First-principles data

NbPd2Au2 (#12) | r2SCAN (remark: metallic, and in good metals electrons carry most of the heat) | bulk over shear modulus 2.70 | longitudinal sound speed 4.51 km/s | transverse sound speed 2.25 km/s | mean sound speed 2.52 km/s | Debye temperature 297 K | minimum lattice thermal conductivity 0.78 W/(m K)